According to HSEsol, Li2IrSb (F-43m) has a calculated bandgap of 0.00 eV.